Computed values

Q: What does r2SCAN+rVV10 give for Bi3ScS6 (space group R-3)?
A: The number of 6s electrons per bismuth atom in filled states is 2.0, the Bi 6s-band center vs. VBM (occupied states) is -9.78 eV, the number of 6p electrons per bismuth atom in filled states is 2.1, the number of 3d electrons per scandium atom in filled states is 1.6, the number of 3p electrons per sulfur atom in filled states is 4.7 and the S 3p-band center vs. VBM (occupied states) is -2.01 eV.

Q: What does DFT-r2SCAN give for Rb4BaSi3O9 (space group Ama2)?
A: The number of 4p electrons per rubidium atom in filled states is 6.0, the Rb 4p-band center vs. VBM (occupied states) is -9.21 eV, the number of 5p electrons per barium atom in filled states is 5.9, the Ba 5p-band center vs. VBM (occupied states) is -10.44 eV, the number of 3p electrons per silicon atom in filled states is 1.0 and the Si 3p-band center vs. VBM (occupied states) is -3.92 eV.

Task: estimate the r2SCAN+rVV10 result for PtGeSe3 (space group C2/m).
Answer: number of 5d electrons per platinum atom in filled states 8.8, Pt 5d-band center vs. VBM (occupied states) -2.56 eV, number of 4s electrons per germanium atom in filled states 1.3, Ge 4s-band center vs. VBM (occupied states) -9.79 eV, number of 4p electrons per germanium atom in filled states 2.3 and number of 4p electrons per selenium atom in filled states 4.3

Task: estimate the r2SCAN+rVV10 result for C8H6ClFO3 (space group P2_1).
Answer: number of 3p electrons per chlorine atom in filled states 5.1, Cl 3p-band center vs. VBM (occupied states) -2.80 eV, number of 2p electrons per fluorine atom in filled states 5.2 and F 2p-band center vs. VBM (occupied states) -5.46 eV

Task: estimate the DFT-r2SCAN result for Na2Ge3P3 (space group C2/m).
Answer: number of 4s electrons per germanium atom in filled states 1.4, Ge 4s-band center vs. VBM (occupied states) -8.57 eV, number of 4p electrons per germanium atom in filled states 2.6, number of 3p electrons per phosphorus atom in filled states 3.8 and P 3p-band center vs. VBM (occupied states) -2.78 eV

Q: What does r2SCAN+U+rVV10 give for TlCrSnBr6 (space group P312)?
A: The number of 6s electrons per thallium atom in filled states is 1.9, the Tl 6s-band center vs. VBM (occupied states) is -3.99 eV, the number of 6p electrons per thallium atom in filled states is 0.8, the number of 3d electrons per chromium atom in filled states is 4.5, the Cr 3d-band center vs. VBM (occupied states) is -2.97 eV and the number of 5s electrons per tin atom in filled states is 2.0.

Q: What does r2SCAN+U+rVV10 give for geminite (CuHAsO4·H2O)?
A: The number of 4p electrons per arsenic atom in filled states is 1.2, the As 4p-band center vs. VBM (occupied states) is -5.27 eV, the number of 2p electrons per oxygen atom in filled states is 5.0 and the O 2p-band center vs. VBM (occupied states) is -3.32 eV.

Q: What does r2SCAN+rVV10 give for Ba2WS5 (space group I4mm)?
A: The number of 5p electrons per barium atom in filled states is 6.0, the Ba 5p-band center vs. VBM (occupied states) is -12.44 eV, the number of 5d electrons per tungsten atom in filled states is 4.6, the number of 3p electrons per sulfur atom in filled states is 4.8 and the S 3p-band center vs. VBM (occupied states) is -2.35 eV.

Q: What does DFT-r2SCAN give for Li3Mg4Cu (space group P4/mmm)?
A: The number of 3d electrons per copper atom in filled states is 9.9 and the copper 3d band centre (filled states only, Fermi level at zero) is -3.08 eV.

Task: estimate the r2SCAN+rVV10 result for K6H2I3Cl (space group C2/m).
Answer: number of 3p electrons per potassium atom in filled states 6.0, K 3p-band center vs. VBM (occupied states) -12.97 eV, number of 1s electrons per hydrogen atom in filled states 1.6, H 1s-band center vs. VBM (occupied states) -0.14 eV, number of 5p electrons per iodine atom in filled states 5.7 and I 5p-band center vs. VBM (occupied states) -1.24 eV

Task: estimate the DFT-r2SCAN result for AgZnF3 (space group R-3c).
Answer: number of 4d electrons per silver atom in filled states 10, Ag 4d-band center vs. VBM (occupied states) -0.39 eV, number of 3d electrons per zinc atom in filled states 10, Zn 3d-band center vs. VBM (occupied states) -3.75 eV, number of 2p electrons per fluorine atom in filled states 5.8 and F 2p-band center vs. VBM (occupied states) -3.60 eV

Q: What does DFT-r2SCAN give for Rh2GaAs (space group P2_1/c)?
A: The number of 4s electrons per arsenic atom in filled states is 1.5, the arsenic 4s band centre (filled states only, Fermi level at zero) is -12.00 eV, the number of 4p electrons per arsenic atom in filled states is 3.2 and the arsenic 4p band centre (filled states only, Fermi level at zero) is -4.61 eV.

Task: estimate the DFT-r2SCAN result for Ca2Ni4Sn3Ge (space group P-4m2).
Answer: number of 3d electrons per nickel atom in filled states 9.0, nickel 3d band centre (filled states only, Fermi level at zero) -1.82 eV, number of 5s electrons per tin atom in filled states 1.5, tin 5s band centre (filled states only, Fermi level at zero) -7.76 eV, number of 5p electrons per tin atom in filled states 3.2 and tin 5p band centre (filled states only, Fermi level at zero) -2.95 eV

Task: estimate the r2SCAN+rVV10 result for PtTe2 (space group P-3m1).
Answer: number of 5d electrons per platinum atom in filled states 8.8, platinum 5d band centre (filled states only, Fermi level at zero) -4.34 eV, number of 5s electrons per tellurium atom in filled states 1.9, tellurium 5s band centre (filled states only, Fermi level at zero) -12.08 eV, number of 5p electrons per tellurium atom in filled states 4.1 and tellurium 5p band centre (filled states only, Fermi level at zero) -3.95 eV

Q: What does DFT-r2SCAN give for MoCrIr2 (space group Pmm2)?
A: The number of 4d electrons per molybdenum atom in filled states is 5.2, the molybdenum 4d band centre (filled states only, Fermi level at zero) is -3.11 eV, the number of 3d electrons per chromium atom in filled states is 5.0, the chromium 3d band centre (filled states only, Fermi level at zero) is -2.32 eV, the number of 5d electrons per iridium atom in filled states is 7.9 and the iridium 5d band centre (filled states only, Fermi level at zero) is -3.55 eV.

Q: What does DFT-r2SCAN give for La4Sn2P (space group C2/m)?
A: The number of 5d electrons per lanthanum atom in filled states is 2.1, the lanthanum 5d band centre (filled states only, Fermi level at zero) is -1.76 eV, the number of 4f electrons per lanthanum atom in filled states is 0.1, the lanthanum 4f band centre (filled states only, Fermi level at zero) is -1.49 eV, the number of 5s electrons per tin atom in filled states is 1.4 and the tin 5s band centre (filled states only, Fermi level at zero) is -7.11 eV.

Task: estimate the DFT-r2SCAN result for Pd2GaTe (space group P2_1/c).
Answer: number of 5s electrons per tellurium atom in filled states 1.8, tellurium 5s band centre (filled states only, Fermi level at zero) -11.94 eV, number of 5p electrons per tellurium atom in filled states 4.1 and tellurium 5p band centre (filled states only, Fermi level at zero) -3.88 eV

Q: What does r2SCAN+rVV10 give for LiSrTeBr (space group R-3m)?
A: The number of 5s electrons per tellurium atom in filled states is 1.8, the Te 5s-band center vs. VBM (occupied states) is -9.56 eV, the number of 5p electrons per tellurium atom in filled states is 5.4, the Te 5p-band center vs. VBM (occupied states) is -1.08 eV, the number of 4p electrons per bromine atom in filled states is 5.7 and the Br 4p-band center vs. VBM (occupied states) is -2.76 eV.

Task: estimate the DFT-r2SCAN result for WAlB (space group Cmcm).
Answer: number of 5d electrons per tungsten atom in filled states 5.1, tungsten 5d band centre (filled states only, Fermi level at zero) -3.83 eV, number of 3p electrons per aluminum atom in filled states 2.1, aluminum 3p band centre (filled states only, Fermi level at zero) -5.00 eV, number of 2p electrons per boron atom in filled states 2.5 and boron 2p band centre (filled states only, Fermi level at zero) -6.35 eV

Task: estimate the DFT-r2SCAN result for Sc2HfZrO (space group P4/mmm).
Answer: number of 3d electrons per scandium atom in filled states 1.8, scandium 3d band centre (filled states only, Fermi level at zero) -1.58 eV, number of 5d electrons per hafnium atom in filled states 3.0, hafnium 5d band centre (filled states only, Fermi level at zero) -1.02 eV, number of 4d electrons per zirconium atom in filled states 3.2 and zirconium 4d band centre (filled states only, Fermi level at zero) -1.31 eV

Q: What does r2SCAN+U give for Fe2PaF11 (space group Ibam)?
A: The number of 3d electrons per iron atom in filled states is 5.5, the Fe 3d-band center vs. VBM (occupied states) is -5.24 eV, the number of 6d electrons per protactinium atom in filled states is 1.2, the Pa 6d-band center vs. VBM (occupied states) is -3.37 eV, the number of 5f electrons per protactinium atom in filled states is 1.2 and the Pa 5f-band center vs. VBM (occupied states) is -2.35 eV.

Q: What does r2SCAN+U give for Cu3MoO5(SO4) (space group Pnma)?
A: The number of 3d electrons per copper atom in filled states is 9.2, the Cu 3d-band center vs. VBM (occupied states) is -3.18 eV, the number of 4d electrons per molybdenum atom in filled states is 3.4, the Mo 4d-band center vs. VBM (occupied states) is -4.13 eV, the number of 3p electrons per sulfur atom in filled states is 1.2 and the S 3p-band center vs. VBM (occupied states) is -6.90 eV.

Task: estimate the r2SCAN+rVV10 result for CsUZrTe5 (space group Pmma).
Answer: number of 5p electrons per cesium atom in filled states 6.0, cesium 5p band centre (filled states only, Fermi level at zero) -8.63 eV, number of 6d electrons per uranium atom in filled states 2.5, number of 5f electrons per uranium atom in filled states 2.9, uranium 5f band centre (filled states only, Fermi level at zero) -0.63 eV and number of 4d electrons per zirconium atom in filled states 3.0

Task: estimate the r2SCAN+rVV10 result for C3H6Br2Cu2N6 (space group P2_1/m).
Answer: number of 1s electrons per hydrogen atom in filled states 0.4, H 1s-band center vs. VBM (occupied states) -8.75 eV, number of 4p electrons per bromine atom in filled states 5.5 and Br 4p-band center vs. VBM (occupied states) -3.77 eV